Q: What does r²SCAN give for gamma-sodium aluminate (at 300 K)?
A: The κL,a is 4.1 W/m-K, the b-direction phonon thermal conductivity kph is 4.1 W/m-K and the κ_lat (c axis) is 6.7 W/m-K.

Q: What does r²SCAN give for PbSb2O6 (P-31m) (at 600 K)?
A: The κph is 2.8 W/m-K, the lattice thermal conductivity without isotope scattering is 2.8 W/m-K, the lattice thermal conductivity at a grain size of 100 nm is 2.6 W/m-K, the lattice contribution to the thermal diffusivity is 1.1 mm²/s, the volumetric heat capacity at constant volume is 2.60 MJ/(m³ K) and the anharmonic linewidth/frequency (heat-capacity-weighted, %) is 2.7.